| compound | space group | system | theory | remark | result | experimental value |
|---|---|---|---|---|---|---|
| CrF4 | I4_1md, No. 109 | - | r²SCAN+U | - | computed bandgap energy 1.29 eV | - |
| Ga5Lu3O12 | Ia-3d, No. 230 | vacancy on the oxygen sublattice | DFT-HSE06 | further charges may be stable | E(+2/+1) - E_VBM 2.85 eV; E_CBM - E(+2/+1) 2.36 eV; E(+1/0) - E_VBM 2.96 eV; E_CBM - E(+1/0) 2.24 eV | - |
| CuGe3V12 | Pmmm, No. 47 | neutral vacancy on the vanadium sublattice (site 5 of 5), calculated in a cell of 32 atoms | DFT-PBEsol | - | DOS near EF (about ±0.4 eV) 1.212 states/eV per atom | - |
| Cl6CoIrK | C2, No. 5 | - | r²SCAN+U+rVV10 | - | E_hull 25 meV/atom; density 3.64 g/cc; formation energy per atom including spin-orbit coupling -1.150 eV/atom | - |
| cubic AlNdO3 | - | - | DFT-r2SCAN | - | elastic constant C11 388 GPa; elastic constant C12 135 GPa; elastic constant C44 177 GPa | - |
| Ag2KNbSe4 | Ama2, No. 40 | - | DD-RSH-CAM with spin-orbit coupling | - | computed DD-RSH-CAM direct–fundamental gap difference Eg,dir − Eg 0.03 eV | - |
| F6MnZn | P-31c, No. 163 | - | r²SCAN+U | - | in-plane (ab) electron effective mass 2.9 mₑ; electron effective mass me* along the c direction 1.7 mₑ | - |
| Fe2PtB2 | Cmmm | - | DFT-r2SCAN | - | largest site-resolved magnetic moment 2.56 μB; magnetisation μ0M 0.00 T; abs(P(EF)) 0.00 %; ferromagnetic stabilization energy relative to the lowest competing magnetic order -59 meV per magnetic atom | - |
| ISbSe | P6_3mc, No. 186 | - | rev-vdW-DF2 | - | orientationally averaged effective hole mass (harmonic average) 0.818 mₑ; modulus of rigidity (Hill average) 11.71 GPa; Young's modulus E in the Hill approximation 29.77 GPa; elastic stiffness c11 51.89 GPa; elastic stiffness c12 20.79 GPa | - |
| As2Au2Ba | C2/m, No. 12 | - | DFT-r2SCAN | - | resistivity × MFP, worst axis 104 ×10⁻¹⁶ Ω m² | - |
| CsMgPmTe3 | P2_1/m, No. 11 | - | DFT-HSE06 | 4f levels left out | computed minimum direct energy gap 2.30 eV; bandgap calculated with spin–orbit coupling (SOC) 2.03 eV; computed minimum vertical band gap in the presence of SOC 2.03 eV | - |
| Ge3S2TeY6 | C2/m, No. 12 | - | r²SCAN+rVV10 | - | DOS at EF with SOC 0.15 per eV per atom | - |
| LaMgNi4 | F-43m | - | r²SCAN + SOC | - | spin magnetization 0.10 T | - |
| ZrNbC2 | P-3m1 | - | PBEsol with the coupling to phonons | - | electronic specific heat coefficient γ 3.79 mJ/(mol K²) | - |
| Au3CaY2(110) slab | P4/mmm, No. 123 | 10.1 Å thick | DFT-r2SCAN | - | mean distance to the closest neighbouring atom 2.960 Å; slab thickness between the outermost nuclei 7.668 Å; smallest interatomic separation 2.896 Å | - |
| CrRh3Zn2 | Cmmm | - | DFT-r2SCAN | metallic, and in good metals electrons carry most of the heat | Pugh ratio (K/G) 2.25; longitudinal acoustic velocity 5.60 km/s; shear-wave speed cs 2.96 km/s; Debye sound velocity vD 3.30 km/s; T_Debye 415 K; amorphous limit of the lattice thermal conductivity 1.1 W/m·K | - |
| AgInLaPd | R3m, No. 160 | - | DFT-r2SCAN | - | reflection dip wavelength λ_dip 470 nm; reflectance at the dip minimum 36 % | - |
| HfTiZr2 | I-4m2, No. 119 | - | DFT-r2SCAN | - | magnetisation μ0M 0.072 T; spin polarization at the Fermi level -9 % | - |
| BaNiSb(001) slab | P2_13, No. 198 | 3.4 Å thick | DFT-r2SCAN | - | mean distance to the closest neighbouring atom 2.568 Å; slab thickness between the outermost nuclei 2.100 Å; smallest interatomic separation 2.407 Å | - |
| Sc2RuFe | P4/mmm | - | DFT-PBEsol | - | lowest optical phonon frequency at Γ (imaginary shown as negative) 149.9 cm-1 | - |
| Li4MnTi3S8 | R-3m | - | DFT-r2SCAN | - | net magnetization 0.00 μ_B/atom | - |
| Ba3Ca2Ge2N6 | C2/c, No. 15 | - | DFT-HSE06 | - | computed bandgap energy 2.62 eV | - |
| CoMg14O16V | P4/mmm, No. 123 | - | DFT-HSE06 | - | magnitude of the largest Co magnetic moment within atomic spheres 2.61 μB; magnitude of the largest V magnetic moment within atomic spheres 2.19 μB | - |
| Ag2CaSr | P4/mmm, No. 123 | yttrium-on-strontium substitution, substituted fraction x = 1/8 | SevenNet-l3i5 (machine-learned potential) | - | energy of substitution 0.16 eV | - |
| BaAl4Sb2O12 | I4/m | holes | r²SCAN + SOC | - | thermopower S with 1e+18 carriers/cm³ at room temperature 597 μV/K; thermopower S with 1e+19 carriers/cm³ at room temperature 400 μV/K; thermopower S with 1e+20 carriers/cm³ at room temperature 209 μV/K; thermopower S with 1e+21 carriers/cm³ at room temperature 55 μV/K | - |
| CeMnSi2 | Cmcm, No. 63 | - | DFT-r2SCAN | - | interband contribution to ε2 at 3 eV 16; interband contribution to ε2 at 5 eV 9.9 | - |
| PuRb3Sc2Se6 | C2/m, No. 12 | - | r²SCAN+rVV10 | - | net magnetization 0.42 μ_B/atom | - |
| CsK2PuF6 | R3 | - | r²SCAN+U | - | μ_Pu 4.37 μB | - |
| MgMn3P4Ru3 | P-6m2, No. 187 | - | DFT-r2SCAN | - | N_3d(EF) of Mn in states/(eV·Mn atom) 0.47; N_4d(EF) of Ru in states/(eV·Ru atom) 0.89; N_3p(EF) of P in states/(eV·P atom) 0.28 | - |
| Ag2ClF | Cmce | - | DFT-r2SCAN | - | energy separation ΔE to the next valence band 0.00 eV | - |
| InSb | P6_3/mmc, No. 194 | same cell size and shape as InAs | SevenNet-l3i5 (machine-learned potential) | - | elastic stiffness c44 33.84 GPa; ν (Hill average) 0.465 | unstrained InSb (sphalerite, F-43m): Poisson's ratio 0.27 |
| Tm4B3C4 | P-1 | - | DFT-r2SCAN | - | lightness (L*) 62; redness (a*) -1; b* value 2; CIELAB chroma C* 2 | - |